{"compound": "Au2CeGe2", "space_group": "C2/m, no. 12", "experiment": "Au2CeGe2 (I4/mmm): ordered moment 1.88 μB (for Ce)", "method": "DFT-r2SCAN", "maximum sphere-projected spin moment [μ_B]": 1.04}